{"compound": "BaHfV2O8", "space_group": "P-3m1", "method": "r²SCAN", "atomic volume [Å3/atom]": 16.5}